DFT results

formula, space group, case, theory, remark, result
Hg0.5625Mg0.4375Te/CdSe0.125Te0.875 on CdTe(001), -, -, HSE06+SOC, -, CBO (CdSe0.125Te0.875 relative to Hg0.5625Mg0.4375Te) 0.145 eV; VBO (Hg0.5625Mg0.4375Te relative to CdSe0.125Te0.875) 0.029 eV; calculated band gap E_g of Hg0.5625Mg0.4375Te 0.968 eV; calculated band gap E_g of CdSe0.125Te0.875 1.141 eV
monoclinic Sr3Se2I2, C2/m, -, r2SCAN+rVV10, -, energy above hull (E_hull) 61 meV per atom; cohesive energy 4.16 eV atom⁻¹; density ρ 4.25 g cm⁻³; E_form (SOC) -2.128 eV atom⁻¹
BaCr2S4, Pmmn, at 300 K, r²SCAN, -, "median phonon group velocity (heat-carrying modes, κ_max direction) 2.3 km/s; median τ_ph (heat carriers, highest-κ direction) 8.9 ps"
NaYbGeO4, Pnma, -, r²SCAN, -, "b-axis hole mass m_h,b 2.1 m_0; hole effective mass along the c axis 7.0 m_0; hole effective mass along a 20 m_0"
InB2As3, P63/m, -, SOGGA, -, DOS within ~0.4 eV of E_F 0.158 states/eV per atom
amorphous HfO2, -, "Ru_i, averaged over sites", HSE, this method failed its lab check; a learned potential made the glass, Hubbard correlation energy U_eff of the center with charge +3 0.71 eV; Hubbard correlation energy U_eff of the center with charge +2 1.19 eV; Hubbard correlation energy U_eff of the center with charge +1 0.31 eV
orthorhombic Zr2AtCl5, Amm2, -, r2SCAN+rVV10, -, V_zz(Zr) -13.0 ×10²¹ V/m²; asymmetry parameter of the electric field gradient at Zr 0.25; magnitude of the Zr quadrupole coupling constant 55.3 MHz; position of the highest-frequency peak in the zirconium NQR spectrum 16.4 MHz; V_zz(At) 44.2 ×10²¹ V/m²; asymmetry parameter of the electric field gradient at At 0.87
hexagonal TiNbGa, P63/mmc, -, r²SCAN, "metallic, and in good metals electrons carry most of the heat", "κ_e (Wiedemann–Franz, 300 K) 27 W/(m·K); ratio of bulk to shear moduli (K/G) 1.77; speed of longitudinal sound waves 6.14 km/s; shear-wave speed c_s 3.49 km/s; average acoustic velocity 3.87 km/s; Debye temperature 455 K; glass limit of κ_lat 1.1 W/(m·K)"